First-principles data

## Lu3GeS2 [#15]
r²SCAN results
mean imaginary relative permittivity ε″ due to interband transitions in the 800–2500 nm range: 5.1
average 700–1350 nm optical absorption per particle volume for a small spherical nanoparticle in water: 15.5 μm² per μm³
average 400–700 nm optical absorption per particle volume for a small spherical nanoparticle in water: 14.2 μm² per μm³

## LaNbSi3 [P63/mmc]
r²SCAN results
mean imaginary relative permittivity ε″ due to interband transitions in the 800–2500 nm range: 20.0
average 700–1350 nm optical absorption per particle volume for a small spherical nanoparticle in water: 4.7 μm² per μm³
average 400–700 nm optical absorption per particle volume for a small spherical nanoparticle in water: 9.5 μm² per μm³